DFT results

Ta2W3VC6 (space group Cm) | DFT-r2SCAN | cell volume V 255.3 Å³ | number of formula units Z 2 | volume per atom 10.64 Å³
Sc8Ni2Zn (space group C2/m, no. 12) | DFT-r2SCAN | volume of the unit cell 458.0 Å³ | number of formula units Z 2
CaHfN2 (space group P4/nmm, no. 129) | PET-OMat-S (machine-learned potential) | cell volume 127.3 Å³ | number of formula units Z 2
LaAu3Ge (space group Cm, no. 8) | PET-OMat-S (machine-learned potential) | volume of the unit cell 219.3 Å³ | number of atoms in the cell 10